Simulation summary

Pd2SbAs [P-6m2] by DFT (PBEsol) -> formation energy per atom -0.4 eV per atom
NaTbO2 [R-3m, #166] by DFT (r2SCAN) -> formation energy per atom -3.0 eV per atom
NaAuO2 [C2/m, #12] by hybrid DFT (HSE06) -> formation energy per atom -0.7 eV per atom
KAuTl2 [P63/mmc] by DFT (r2SCAN) -> formation energy per atom -0.2 eV per atom
CsPd2Cu2As2 [P63/mmc, #194] by DFT (r2SCAN) -> formation energy per atom -0.3 eV per atom
Zn3Be2Te5 [Imm2] by hybrid DFT (HSE06) -> formation energy per atom -0.6 eV per atom
Na2CrMoS4 [R-3m, #166] by DFT (r2SCAN) -> formation energy per atom -1.1 eV per atom
ThPaTc2 [Fm-3m, #225] by DFT (r2SCAN) -> formation energy per atom -0.1 eV per atom
Na5Ir2(HF2)F10 [C2] by DFT (r2SCAN) -> formation energy per atom -2.3 eV per atom
NdVO2N [Pna21] by DFT (r2SCAN) -> formation energy per atom -2.6 eV per atom
BaSrTi2O6 [R3m, #160] by DFT (r2SCAN) -> formation energy per atom -3.4 eV per atom
MnSiP2 [I-42d] by DFT (PBE) -> formation energy per atom -0.2 eV per atom
ReZn2Ge2 [Fmmm, #69] by DFT (r2SCAN) -> formation energy per atom 0.1 eV per atom
HgZn2Te3 [I-4m2, #119] by PET-OMat-S (machine-learned potential) -> formation energy per atom -0.4 eV per atom
ThSiO4 [I41/a] by hybrid DFT (HSE06) -> formation energy per atom -3.4 eV per atom; vs measured: ThSiO4 (thorite, I41/amd): formation enthalpy -2117.5 kJ/mol (298.15 K)
W2ReCo [P42/mmc] by DFT (r2SCAN) -> formation energy per atom 0.1 eV per atom